Formula & Space group & Theory & Remark & Result \\
\hline
CuAlTe2 & I-42d & r2SCAN+rVV10 & - & volume of the conventional unit cell 432.5 Å³; number of atoms in the cell 16 \\
Ca2TeSe & P4/mmm & LAK & - & unit cell volume 120.7 Å³; number of atoms in the cell 4; volume per atom 30.18 Å³ \\
rock-salt EuTe & - & r2SCAN & - & volume of the conventional unit cell 282.5 Å³; number of formula units Z 4 \\
CaAu3Si & I4mm & r2SCAN & - & unit-cell volume 202.3 Å³; number of atoms in the cell 10 \\
Ba2MoW5Se6 & Pm & PET-MAD-S 1.6 (machine-learned potential) & - & conventional cell volume (14 atoms) 319.2 Å³ \\
Mn2MoN3 & P6_3/mmc & r2SCAN & - & unit cell volume 116.9 Å³; number of atoms in the cell 12; volume per atom 9.740 Å³ \\
wurtzite AlSb & - & r2SCAN+rVV10 & - & unit cell volume (Z = 2) 116.7 Å³; volume per atom 29.18 Å³ \\
Sn3SiO8 & Immm & PBE & - & cell volume V (24 atoms) 272.7 Å³; volume per atom 11.36 Å³ \\
BaGdAuAl3 & Fddd & PBE+U & - & unit cell volume 2435 Å³; number of atoms in the cell 96 \\
α-Co & P6_3/mmc & r2SCAN & - & conventional cell volume 21.22 Å³; number of atoms in the cell 2; volume per atom 10.61 Å³ \\
CdAl4SbAs3Se & Pm & MACE-MPA-0 (machine-learned potential) & - & unit cell volume (Z = 2) 511.0 Å³; volume per atom 25.55 Å³ \\
Fr4Mn3F10 & I4/mmm & r2SCAN+U & - & unit cell volume (34 atoms) 628.0 Å³ \\
NiCu5 & C2/m & PBEsol & - & volume of the conventional unit cell 133.4 Å³; number of formula units Z 2 \\
LaRh2Zn3 & P6/mmm & HSE06 & - & volume of the conventional unit cell 106.4 Å³; number of formula units Z 1; volume per atom 17.73 Å³ \\
GaAl3As2PSb & Cm & PET-OMat-S (machine-learned potential) & - & volume of the conventional unit cell 390.7 Å³; number of formula units Z 2; volume per atom 24.42 Å³ \\
PbB2SnO6 & R-3 & r2SCAN & - & conventional cell volume (hexagonal axes) 364.3 Å³; number of atoms in the cell 30; volume per atom 12.14 Å³ \\
Ti11Hg2Pb2B16 & P-6m2 & r2SCAN & - & unit cell volume (31 atoms) 353.1 Å³ \\
TiMoS2Te2 & P3m1 & r2SCAN+D3(BJ) & - & cell volume 133.0 Å³; number of atoms in the cell 6 \\
2H delafossite CuAlO2 & - & PET-MAD-S 1.6 (machine-learned potential) & - & cell volume V (8 atoms) 79.40 Å³ \\
YFeO3 & R-3c & PBEsol & doubtful & unit cell volume (hexagonal axes) 312.3 Å³; number of atoms in the cell 30 \\
Rb2K2P3 & Cmcm & r2SCAN+rVV10 & - & unit-cell volume (Z = 4) 881.2 Å³ \\
Nb3B4 & Immm & optPBE-vdW & - & unit-cell volume 148.4 Å³; number of formula units Z 2 \\
Ba2SnOS3 & P21/m & r2SCAN+rVV10 & - & cell volume V 392.6 Å³; number of formula units Z 2 \\
Ir8Ag & I4/mmm & HSE06 & - & unit cell volume (Z = 2) 264.8 Å³ \\